Calculated properties

CrAsO4 (I41md, #109), compare: structure
functional: LDA
V_0 (LDA): 9.27 Å3/atom
E_f (LDA): -1.807 eV atom⁻¹
LDA max. site moment: 2.00 Bohr magnetons
expt.: CrAsO4 (phase not stated): formation enthalpy = -1062.1 kJ/mol (298.15 K)

NaFeO2 (P63/mmc, #194)
functional: r2SCAN+rVV10
density: 4.39 g cm⁻³
energy above the lowest-energy combination of other phases: 44 meV atom⁻¹
cohesion energy: 4.70 eV atom⁻¹
expt.: NaFeO2 (phase not stated): density = 4.05 g/cm³

ScPd2Pb (Fm-3m, #225)
functional: PBE
density: 10.28 g cm⁻³
energy above the lowest-energy combination of other phases: 16 meV atom⁻¹
cohesion energy: 4.27 eV atom⁻¹
electronic density of states at the Fermi level N(E_F): 0.49 per eV per atom

Hf2RePd (Fm-3m, #225)
functional: r2SCAN+rVV10
magnetic moment per atom: 0.00 μB/atom